Computed values

compound & space group & system & theory & defect formation energy at mid-gap [eV] \\
\hline
CsTbZnSe$_{3}$ & No. 63 & F$_\text{Se}$ defect, 8f site at (0, 0.38, 0.56), most favorable growth conditions for the defect & r2SCAN+rVV10 with HSE06 band edges & 1.16 \\
MgCoBO$_{4}$ & No. 62 & Li$_\text{Mg}$ defect, in the growth environment that most promotes this defect & r2SCAN with HSE06 band edges & 1.05 \\